At the r²SCAN level, Th2Pd2In [P4/mbm] shows a ρ of 10.94 g/cm3, a signed distance to the hull of all other phases (positive above) of -52 meV per atom, an atomization energy per atom of 5.34 eV per atom and a total DOS at the Fermi energy of 0.70 per eV per atom.

According to r²SCAN, Ge2MoN4 [P63/mmc] has a ρ of 6.15 g/cm3, a signed distance to the hull of all other phases (positive above) of -51 meV per atom and an atomization energy per atom of 5.00 eV per atom.

According to GGA-PBEsol, InSH [P-6m2] has a ρ of 5.735 g/cm3, a mean nearest-neighbour distance of 2.332 Å, an a of 3.620 Å, a lattice constant c of 3.772 Å and an average of the 3 shortest interatomic distances from the In site of 2.090 Å.

According to r2SCAN+rVV10, melt-quenched amorphous Hf<sub>0.94</sub>Ti<sub>0.06</sub>O<sub>2</sub> (remark: a learned potential made the glass) has a mass density of 9.08 g/cm3.

At the r²SCAN level, In<sub>4</sub>AsSb<sub>3</sub> [Amm2, no. 38] shows a ρ of 5.568 g/cm3 and a mean nearest-neighbour distance of 2.748 Å.

At the r²SCAN level, Sn [P63/mmc] shows a ρ of 7.26 g/cm3. Experimentally, Sn (phase not stated) has a density of 7.3 g/cm³ (293 K, higher of two allotrope values).

According to r²SCAN, MgIn<sub>2</sub>N<sub>2</sub> [R-3m, no. 166] has a ρ of 6.43 g/cm3, a signed distance to the hull of all other phases (positive above) of 12 meV per atom and an atomization energy per atom of 3.57 eV per atom.

According to r2SCAN+rVV10, In<sub>2</sub>RhTa<sub>3</sub>O<sub>6</sub>F<sub>12</sub> [P-3, no. 147] has a ρ of 6.17 g/cm3, a signed distance to the hull of all other phases (positive above) of 67 meV per atom and an atomization energy per atom of 5.50 eV per atom.

At the r²SCAN level, Zr2Co2Ni [Immm] shows a ρ of 7.90 g/cm3.

At the GGA-PBEsol level, Ti5Ge2Si3 [P2/m] shows a ρ of 5.347 g/cm3, a mean nearest-neighbour distance of 2.691 Å, an a of 6.714 Å, a unit cell dimension b of 2.766 Å, a lattice constant c of 8.089 Å and a cell angle beta (conventional cell) of 104.2 degrees.

According to r2SCAN+U, Y<sub>2</sub>HgMn<sub>4</sub>Te<sub>4</sub>O<sub>24</sub> [P1, no. 1] has a ρ of 5.69 g/cm3 and a signed distance to the hull of all other phases (positive above) of 1 meV per atom.

According to r²SCAN, Na<sub>2</sub>HgSnS<sub>4</sub> [I-4, no. 82] has a ρ of 3.80 g/cm3, a signed distance to the hull of all other phases (positive above) of 36 meV per atom and an atomization energy per atom of 3.01 eV per atom.

According to r2SCAN+rVV10, melt-quenched amorphous Ta<sub>0.54</sub>Hf<sub>0.38</sub>Al<sub>0.08</sub>O<sub>2.23</sub> (remark: a learned potential made the glass) has a mass density of 7.887 g/cm3, an elastic modulus of 107.896 GPa, a cation coordination number (mean) of 5.826, an average distance between bonded atoms of 2.016 Å and a formation energy of -3.275 eV per atom.

At the r²SCAN level, CeY<sub>11</sub>Co<sub>35</sub>GaB<sub>24</sub> [Amm2, no. 38] shows a ρ of 7.46 g/cm3, an atomization energy per atom of 5.47 eV per atom and a total DOS at the Fermi energy of 0.20 per eV per atom.

According to r2SCAN+rVV10, amorphous As13Te66Se21 has a mass density of 5.395 g/cm3, a CN_avg of 2.290, an average distance between bonded atoms of 2.691 Å and a formation energy of 0.087 eV per atom.

According to r²SCAN, Na2Cu3O4 [Immm] has a ρ of 5.047 g/cm3, a mean nearest-neighbour distance of 2.033 Å, an a of 2.927 Å, a unit cell dimension b of 5.337 Å, a lattice constant c of 12.66 Å and an average of the 4 shortest interatomic distances from the Cu site of 1.961 Å.